Calculated properties

Task: estimate the r2SCAN result for Bi16FeSn15O56 in #2.
Answer: calculated density 8.34 g/cm^3, decomposition energy (negative if stable) 20 meV per atom and cohesive energy 4.43 eV/atom

Task: estimate the vdW-DF result for Y2BiO2 in #139.
Answer: electronic DOS in a window of about ±0.2 eV centered on the Fermi energy 0.130 states/eV per atom

Task: estimate the r2SCAN result for LiIr in #187.
Answer: Ir 5d orbital occupancy per atom 8.1 and band center ε_5d − EF of occupied Ir states -2.90 eV

Task: estimate the r2SCAN + SOC result for holes in PbZrS3 in Pnma.
Answer: largest ratio of power factor to scattering time at 300 K 7.9 ×10¹⁰ W/(m K² s), largest ratio of power factor to scattering time at 600 K 16 ×10¹⁰ W/(m K² s) and largest ratio of power factor to scattering time at 900 K 26 ×10¹⁰ W/(m K² s)

Task: estimate the r2SCAN result for the B_{Ga}-Mg_{Ga} associate in GaN.
Answer: transition level ε(0/−) measured from the VBM 0.12 eV

Task: estimate the r2SCAN result for ZnGaON(110) surface in #29 (terminated by ZnO over ZnO, from the bulk band edges).
Answer: surface EA 4.24 eV

Q: What does r2SCAN give for Mo2Ir3Zn in #123?
A: The optical absorption per unit volume of a small spherical particle in water between 400 and 700 nm is 8.5 μm²/μm³ and the optical absorption per unit volume of a small spherical particle in water between 700 and 1350 nm is 3.8 μm²/μm³.

Task: estimate the r2SCAN result for TiTe5 in Cmcm.
Answer: plasma frequency for light polarized along a 2.79 eV, Drude plasma frequency for E ∥ b 0.36 eV, plasma frequency along the c axis 2.91 eV and average plasma frequency parallel to the layers calculated with r2SCAN 2.85 eV

Task: estimate the r2SCAN+U result for cebaite-(Ce) (Ba3Ce2(CO3)5F2).
Answer: elastic stiffness constant C46 12.2 GPa

Q: What does r2SCAN+rVV10 give for PdTe2 in #62?
A: The ρλ along the worst axis is 24.3 ×10⁻¹⁶ Ω m².

Task: estimate the PBEsol+DMFT result for anti-CdI2-type Ti2O.
Answer: largest lasting magnetic moment of any d shell in the paramagnetic regime 0.067 Bohr magnetons, max. d-shell μ_inst 1.575 Bohr magnetons and quasi-particle mass in units of the bare band mass 1.225

Task: estimate the r2SCAN result for HfVMn4 in #160.
Answer: lightness in the CIE L*a*b* color space 80, a* coordinate in CIELAB color space 0.00, CIELAB b* 2 and C*ab 2

Q: What does r2SCAN give for Mn2Rh3Ir2 in #12?
A: The volume per atom is 13.8 A^3/atom.

Task: estimate the r2SCAN+rVV10 result for AgNTe2 in #65.
Answer: Vzz(Te) 41.7 ×10²¹ V/m² and ηQ(Te) 0.47

Q: What does r2SCAN give for Ba4Ir2O9 in #164?
A: The average spin moment per Ir atom including induced moments is 1.99 Bohr magnetons.

Q: What does MS-PBEl give for PdNiSi2 in Pmn21 (remark: doubtful: it includes the strain energy of another functional's geometry)?
A: The enthalpy of formation is -0.45 eV/atom.